First-principles data

Q: What does r2SCAN with spin–orbit coupling give for tetragonal lanthanum manganese palladium silicide LaMnPdSi2 (I-4m2, no. 119)?
A: The orbital moment of Pd for c-axis magnetisation is 0.012 μ_B and the local orbital moment on Pd for spin quantisation along the a axis is 0.010 μ_B.

Task: estimate the r2SCAN with spin–orbit coupling result for tetragonal intermetallic Mo2CoRu (I4/mmm, no. 139).
Answer: orbital moment of Co for c-axis magnetisation 0.064 μ_B, local orbital moment on Co for spin quantisation along the a axis 0.057 μ_B and local orbital moment on Ru for spin quantisation along the a axis 0.000 μ_B

Task: estimate the r2SCAN with spin–orbit coupling result for TaVCo (Imma).
Answer: Co orbital moment for magnetization along the b axis 0.063 μ_B and orbital moment of Co for c-axis magnetisation 0.059 μ_B

Task: estimate the r2SCAN with spin–orbit coupling result for tetragonal intermetallic Zr2FeCo (P4/mmm, no. 123).
Answer: orbital moment of Co for c-axis magnetisation 0.049 μ_B and local orbital moment on Co for spin quantisation along the a axis 0.050 μ_B

Q: What does r2SCAN with spin–orbit coupling give for cubic nickel palladium oxide Ni3PdO (Pm-3m, no. 221)?
A: The local orbital moment on Ni for spin quantisation along the a axis is 0.045 μ_B and the local orbital moment on Pd for spin quantisation along the a axis is 0.028 μ_B.

Q: What does r2SCAN with spin–orbit coupling give for cubic intermetallic Zr2FeRu (Fm-3m, no. 225)?
A: The orbital moment of Ru for c-axis magnetisation is 0.004 μ_B and the local orbital moment on Ru for spin quantisation along the a axis is 0.003 μ_B.

Q: What does r2SCAN with spin–orbit coupling give for cubic vanadium cobalt nitride V4Co2N (Fd-3m, no. 227)?
A: The local orbital moment on Co for spin quantisation along the a axis is 0.049 μ_B.

Task: estimate the r2SCAN with spin–orbit coupling result for cubic intermetallic ZrNbFe4 (F-43m, no. 216).
Answer: local orbital moment on Zr for spin quantisation along the a axis -0.011 μ_B, local orbital moment on Nb for spin quantisation along the a axis -0.010 μ_B and local orbital moment on Fe for spin quantisation along the a axis 0.040 μ_B

Task: estimate the r2SCAN with spin–orbit coupling result for trigonal intermetallic FeRhIr (P3m1, no. 156).
Answer: orbital moment of Fe for c-axis magnetisation 0.073 μ_B

Task: estimate the r2SCAN with spin–orbit coupling result for rhombohedral ordered Hf0.25Zr0.75Fe2 (R3m, no. 160).
Answer: orbital moment of Hf for c-axis magnetisation -0.028 μ_B

Task: estimate the r2SCAN with spin–orbit coupling result for monoclinic rubidium manganese titanium chloride RbMnTiCl6 (C2/c, no. 15).
Answer: orbital contribution to the Ti magnetic moment with spins oriented along [1 0 0.20] -0.010 μ_B and orbital contribution to the Ti magnetic moment with spins oriented along [−0.96 0 1] -0.016 μ_B

Q: What does r2SCAN with spin–orbit coupling give for tetragonal calcium iron ruthenium germanide CaFeRuGe2 (I-4m2, no. 119)?
A: The orbital moment of Fe for c-axis magnetisation is 0.056 μ_B and the local orbital moment on Ru for spin quantisation along the a axis is 0.011 μ_B.

Q: What does r2SCAN with spin–orbit coupling give for cubic niobium rhodium antimonide NbRhSb (F-43m, no. 216)?
A: The local orbital moment on Nb for spin quantisation along the a axis is -0.024 μ_B.

Q: What does r2SCAN with spin–orbit coupling give for TaFeB3 (Cmcm)?
A: The orbital contribution to the Fe magnetic moment with spins oriented along [1 0.03 0] is 0.044 μ_B, the orbital moment of Ta for c-axis magnetisation is 0.001 μ_B and the orbital moment of Fe for c-axis magnetisation is 0.039 μ_B.

Task: estimate the r2SCAN with spin–orbit coupling result for cubic intermetallic ZrCo4Ag (F-43m, no. 216).
Answer: local orbital moment on Zr for spin quantisation along the a axis -0.016 μ_B and local orbital moment on Co for spin quantisation along the a axis 0.085 μ_B

Task: estimate the r2SCAN with spin–orbit coupling result for tetragonal intermetallic MoFeIr2 (I4/mmm, no. 139).
Answer: local orbital moment on Mo for spin quantisation along the a axis 0.001 μ_B